Crystal, Symmetry, Method, Result
SnZnSSe, P2/m, MACE-MPA-0 (machine-learned potential), unit cell volume 176.7 Å³; number of formula units Z 2
MoLaSr₂O₆, P2₁/c, r2SCAN+U, volume of the unit cell (Z = 2) 298.2 Å³